First-principles data

1. orthorhombic thulium cobaltite: PBE+U volume of the conventional unit cell (20 atoms) 204.0 Å³
2. α-magnesium hydride: PET-MAD-S 1.6 (machine-learned potential) volume of the conventional unit cell 60.01 Å³, number of formula units Z 2, volume per atom 10.00 Å³
3. HfGeO4 in Cmmm: DFT (PBEsol) volume of the conventional unit cell (12 atoms) 132.6 Å³, volume per atom 11.05 Å³
4. AlPO4 (aluminium phosphate) in I-4: DFT (r2SCAN) volume of the conventional unit cell 184.7 Å³, number of formula units Z 2
5. BiSbSTe2 in Cm: DFT (r2SCAN) volume of the conventional unit cell 659.0 Å³, number of formula units Z 4
6. Pd3Sn4 in C2/m: MACE-MPA-0 (machine-learned potential) volume of the conventional unit cell (Z = 2) 296.9 Å³
7. HfTiO4 (hafnium titanate) in P2/c: DFT (PBEsol) volume of the conventional unit cell 150.7 Å³, number of atoms in the cell 12
8. InAlC in F-43m: r²SCAN+SOC volume of the conventional unit cell (12 atoms) 197.2 Å³
9. Co2TiSi in Fm-3m: DFT (r2SCAN) volume of the conventional unit cell 186.6 Å³, number of formula units Z 4
10. CaTl2Pb2 in Cmmm: r²SCAN+rVV10 volume of the conventional unit cell (Z = 4) 573.2 Å³, volume per atom 28.66 Å³
11. full-Heusler YPd2Sn: PET-MAD-S 1.6 (machine-learned potential) volume of the conventional unit cell 308.2 Å³, number of formula units Z 4
12. Zn2Al in I4/mmm: DFT (r2SCAN) volume of the conventional unit cell (Z = 6) 268.4 Å³, volume per atom 14.91 Å³
13. IrCo4Al5 in Cmmm: r²SCAN+rVV10 volume of the conventional unit cell (Z = 2) 234.0 Å³
14. Si3S4 in I-4m2: r²SCAN+rVV10 volume of the conventional unit cell (28 atoms) 584.1 Å³
15. Mg4RhCu2Ag in R-3m: DFT (r2SCAN) volume of the conventional unit cell (hexagonal axes, Z = 3) 377.4 Å³
16. K2TeCl6 (potassium hexachlorotellurate) in P21/c: HSEsol volume of the conventional unit cell (18 atoms) 535.0 Å³
17. TaSi3C4 in Cm: DFT (PBEsol) volume of the conventional unit cell 170.6 Å³, number of formula units Z 2
18. NiFe in R-3m: DFT (PBEsol) volume of the conventional unit cell (hexagonal axes) 64.50 Å³, number of atoms in the cell 6
19. half-Heusler LaPtBi in F-43m: SevenNet-0 (machine-learned potential) volume of the conventional unit cell (12 atoms) 339.4 Å³
20. Mg3ZnS3Te in R3m: PBEsol+U volume of the conventional unit cell (hexagonal axes) 572.2 Å³, number of formula units Z 3, volume per atom 23.84 Å³
21. Sn3SiO8 in P2/m: DFT (PBEsol) volume of the conventional unit cell (12 atoms) 132.9 Å³, volume per atom 11.08 Å³
22. CsPbBr2Cl in P4/mmm: WC volume of the conventional unit cell 196.8 Å³, number of formula units Z 1
23. Ba5Ta6O18 in Pmmm: DFT (r2SCAN) volume of the conventional unit cell (Z = 1) 401.9 Å³
24. BaAg2SiTeS2Se in Cm: DFT (r2SCAN) volume of the conventional unit cell 418.5 Å³, number of formula units Z 2, volume per atom 26.15 Å³
25. WSeS (tungsten sulfoselenide) in P-3m1: PBE+D3(BJ) volume of the conventional unit cell 223.2 Å³, number of atoms in the cell 12
26. Hg2InGa3Se8 in C2: DFT (r2SCAN) volume of the conventional unit cell 760.0 Å³, number of atoms in the cell 28
27. RbInO2 in I-42d: DFT (r2SCAN) volume of the conventional unit cell (Z = 4) 308.0 Å³
28. AuCuIn in F-43m: DFT (PBEsol) volume of the conventional unit cell (12 atoms) 235.0 Å³
29. Li3In3Ga2Nb4O8 in P3: DFT (r2SCAN) volume of the conventional unit cell 1052 Å³, number of formula units Z 4
30. Ca2FeNbO6 in P4/mmm: MACE-MPA-0 (machine-learned potential) volume of the conventional unit cell 126.6 Å³, number of atoms in the cell 10, volume per atom 12.66 Å³
31. Y2Hf4Al3N3 in C2/c: DFT (r2SCAN) volume of the conventional unit cell (48 atoms) 802.6 Å³, volume per atom 16.72 Å³
32. Ag4SeS in I41md: r²SCAN+rVV10 volume of the conventional unit cell 552.0 Å³, number of formula units Z 4, volume per atom 23.00 Å³